DFT results

CaScSe2 (P4/nmm), (100) surface, 7.9 Å film
functional: r²SCAN
E_surf: 0.9 J m⁻²

orthorhombic GaSnON (Pca21, #29), calculated at 600 K
functional: r2SCAN+rVV10
median phonon group velocity (heat-carrying modes, minimum-κ direction): 1.6 km/s
median lifetime of the phonons responsible for heat conduction along the hardest heat-flow direction: 98 ps

ZrTa2C (Cmmm), +1% biaxial strain in the (001) plane
functional: r²SCAN
wavenumber of the lowest-lying optical phonon at the Brillouin zone centre (negative if imaginary): 111.7 cm^-1

VH2(111)/PoO2(111)
functional: r2SCAN+rVV10
remark: this method failed a lab check: work of separation
ideal work of separation: 0.99 J m⁻²

MgNb2O6 (Pbcn), at 300 K
functional: r²SCAN
50% quantile of the κL-weighted phonon frequency distribution: 71 cm^-1
90% quantile of the κL-weighted phonon frequency distribution: 214 cm^-1

h-BN (P63/mmc, #194), defect pair of a Mg-for-B substitution and a C-for-B substitution
functional: r²SCAN
remark: C_B–Mg_B(-2) has rearranged away from the named sites
binding energy Eb (C_B⁻ + Mg_B⁻ -> (C_B–Mg_B)²⁻, isolated defects minus complex): 0.96 eV

tetragonal Sr2Pd4ZnGe3 (P-4m2, #115)
functional: r²SCAN
maximum ρλ over the transport axes: 24.0 ×10⁻¹⁶ Ω m²

tetragonal WRe3 (P42/mmc, #131), (201) facet
functional: r²SCAN
E_surf: 3.4 J m⁻²

orthorhombic LaPdSn3 (Cmmm, #65)
functional: r²SCAN
bare plasma frequency ωpl: 3.70 eV
RMS Fermi velocity: 7.08 ×10⁵ m/s
λ × ρ0: 27.2 ×10⁻¹⁶ Ω m²
min. plasma freq.: 2.00 eV
largest intraband plasma frequency: 4.36 eV
resistivity scaling figure of merit ρλ for the best axis: 19.4 ×10⁻¹⁶ Ω m²

HfZr3BN3 (Pm-3m)
functional: r²SCAN
formation energy: -1.7 eV per atom

Zr4N3 (I4/mmm), (100) surface, ending in Zr4N3 over Zr4N3
functional: r²SCAN
average surface stress (fxx + fyy)/2 (positive in tension): 3.8 N/m

trigonal AgZnScF6 (P-31c, #163)
functional: r²SCAN
mean net atomic charge of Ag from Bader analysis: 0.83 e
mean net atomic charge of Zn from Bader analysis: 1.52 e
mean net atomic charge of Sc from Bader analysis: 2.24 e
mean net atomic charge of F from Bader analysis: -0.77 e